Simulation summary

At the r2SCAN+SOC level, Sr2Bi3 (Pnna) (remark: The undoped crystal's own electrons and holes change the coefficient by 10 μV/K or more up to 10²¹ per cm³ at 300 K, up to 10²¹ at 600 K and up to 10²¹ at 900 K, and the second set's often at heavier doping and lower temperature too. Those values, of which some even have their sign reversed, hang on the overlap, and on giving electrons and holes the same relaxation time. r2SCAN can close a real gap. HSE06 gives these bands no gap) shows a thermopower S (undoped, a direction, 300 K) of -27 μV K⁻¹, a thermopower S (undoped, a direction, 600 K) of -43 μV K⁻¹, a thermopower S (undoped, a direction, 900 K) of -49 μV K⁻¹, a thermoelectric power of the undoped crystal parallel to the b axis at 300 K of -7 μV K⁻¹, a thermoelectric power of the undoped crystal parallel to the b axis at 600 K of -12 μV K⁻¹ and a thermoelectric power of the undoped crystal parallel to the b axis at 900 K of -16 μV K⁻¹.
At the r²SCAN level, Mg2N4NbSc (P2/m, no. 10) shows a number of electrons in occupied 3d states per Sc atom of 1.4, an occupied Sc 3d band centre relative to the VBM of -2.76 eV, a number of electrons in occupied 4d states per Nb atom of 2.9, an occupied Nb 4d band centre relative to the VBM of -3.93 eV, a number of electrons in occupied 2p states per N atom of 4.5 and an occupied N 2p band centre relative to the VBM of -2.66 eV.
At the r²SCAN level, Pd8SbTi2 (C2/m, no. 12) shows a V/N of 15.6 Å³ per atom.
According to r2SCAN+rVV10, SbSe3Sn (P2_1/m, no. 11) has a DOS at E_F of 0.47 per eV per atom.
According to r²SCAN, 121Sb Mössbauer spectroscopy of MgSb2Zr6 (P-62m, no. 189) has an antimony isomer shift referenced to InSb of 2.13 mm/s, a quadrupole coupling eQV_zz at the Sb site of -2.24 mm/s, a V_zz at the Sb nucleus of 5.11 ×10²¹ V/m² and an antimony electric field gradient (EFG) asymmetry parameter of 0.00.
According to r²SCAN, AlIrSc4 (F-43m, no. 216) has a net spin magnetisation including spin-orbit coupling of 0.00 μB per formula unit.
According to r²SCAN, FePt4 (I4/m, no. 87) has an average Bader volume of Fe of 9.7 Å3 and an average Bader volume of Pt of 16.1 Å3.
According to r2SCAN+rVV10, Ni3Te2 (C2/m) has a calculated fundamental gap including spin–orbit effects of 0.00 eV.
According to r²SCAN, CuZn2O3 (P-4m2) has a magnetic moment per atom of 0.00 μB/atom.
According to r2SCAN with HSE06 band edges, the point defect Al_Mg in HgMg3O4 (Cmmm, no. 65) (site 2a at 0 0 0, in equilibrium with the phases into which the crystal would decompose) has an E_form at the VBM (q = +1) of -1.04 eV and an E_form at the VBM (q = 0) of 1.10 eV.
According to rigid-ion Morse (force field), Ca3MgO4 (Cmmm, no. 65) (-1.6% uniaxial strain along [001]) has a strain energy E_s of 1.479 meV per atom and an axial stress under uniaxial loading (tensile positive) of -2.347 GPa.
At the r²SCAN level, La3Pd2Pt7 (R-3m) shows a smallest platinum–platinum separation d_min of 2.70 angstrom, a shortest Pd–Pt distance of 2.74 angstrom, a shortest La–Pt distance of 3.10 angstrom and a shortest La–Pd distance of 3.14 angstrom.
At the r2SCAN+U+rVV10 level, O9Sr2V3 (Cc, no. 9) shows a shear modulus G of 37 GPa and a Young's modulus of 99 GPa.
At the r²SCAN level, a Ta contact to AlGaAs2(001) shows an interfacial energy σ of 0.75 J/m².
At the r²SCAN level, Heusler Ru2SnZr (at 600 K) shows a phonon frequency at which cumulative κ_lat reaches 50% of the total of 124 cm⁻¹ and a phonon frequency at which cumulative κ_lat reaches 90% of the total of 193 cm⁻¹.
According to r2SCAN+rVV10, CuF12V2 (P-1, no. 2) has a single-crystal elastic constant C44 of 15.8 GPa, a single-crystal elastic constant C55 of 18.2 GPa, a single-crystal elastic constant C66 of 15.4 GPa, a single-crystal elastic constant C14 of -1.1 GPa, a single-crystal elastic constant C15 of -1.0 GPa and a single-crystal elastic constant C16 of 1.8 GPa.